Computed values

[r²SCAN] hexagonal KCd2 (P63/mmc): unit-cell volume (Z = 4) = 349.3 Å³
[r2SCAN+U+rVV10] monoclinic CuS4O13 (C2/c): unit-cell volume (72 atoms) = 888.5 Å³